crystal, space group, theory, formation energy per atom [eV per atom]
Ba3Rh2ZrO9, P63/mmc, r²SCAN, -2.47